| crystal | symmetry | case | theory | cleavage energy [J/m2] |
|---|---|---|---|---|
| rhombohedral tantalum(IV) telluride | R3m, rhombohedral | free-standing 2D crystal, 3L | rVV10 | 0.51 |
| monoclinic aluminium thiophosphate | C2/m, monoclinic | free-standing 2D crystal, 3L | r²SCAN+D3(BJ) | 0.31 |
| monoclinic Zr2TiSnTe8 | P2/m, monoclinic | free-standing 2D crystal, layer count 1 | rVV10 | 0.43 |
| stibnite diantimony trisulfide | - | free-standing 2D crystal, layer count 1 | LDA | 0.57 |